First-principles data

| Crystal | Symmetry | Theory | Remark | Result |
|---|---|---|---|---|
| Mg<sub>2</sub>Zn<sub>2</sub>SnWO<sub>8</sub> | No. 12 | SevenNet-l3i5 (machine-learned potential) | - | unit cell volume (Z = 2) 334.6 Å³; volume per atom 11.95 Å³ |
| half-Heusler HfPtSn | - | HSE06 | - | unit cell volume 254.6 Å³; number of formula units Z 4; volume per atom 21.22 Å³ |
| Fe<sub>7</sub>Co<sub>5</sub>PtNi | No. 99 | PBEsol | - | unit cell volume 158.3 Å³; number of atoms in the cell 14 |
| Ga3AlN4 | P3m1 | PBE | - | unit cell volume 91.85 Å³; number of formula units Z 1; volume per atom 11.48 Å³ |
| silver aluminum telluride (AgAlTe<sub>2</sub>) | No. 115 | r2SCAN | - | unit cell volume (Z = 1) 122.7 Å³; volume per atom 30.66 Å³ |
| In2AlGaSe4 | I-42m | PET-MAD-S 1.6 (machine-learned potential) | - | unit cell volume 419.3 Å³; number of formula units Z 2 |
| Nb<sub>3</sub>SiN | No. 63 | PBEsol | - | unit cell volume (20 atoms) 276.8 Å³; volume per atom 13.84 Å³ |
| Pd<sub>5</sub>Ni | No. 123 | HSE06 | doubtful | unit cell volume (Z = 1) 87.08 Å³; volume per atom 14.51 Å³ |
| AuCu3-type lanthanum tristannide | - | PBEsol+D3 | - | unit cell volume (4 atoms) 103.1 Å³; volume per atom 25.78 Å³ |
| tantalum hemicarbide (Ta<sub>2</sub>C) | No. 58 | r2SCAN | - | unit cell volume (Z = 2) 82.68 Å³ |
| Sc2MgInC | P4/mmm | r2SCAN | - | unit cell volume (Z = 1) 91.70 Å³ |
| HfTi<sub>3</sub>Si<sub>2</sub>C<sub>6</sub> | No. 156 | PBEsol | - | unit cell volume (12 atoms) 149.3 Å³; volume per atom 12.44 Å³ |